DFT results

[PBEsol+DMFT] VPt (P4/mmm): Sommerfeld coefficient γ = 4.634 mJ/(mol K²)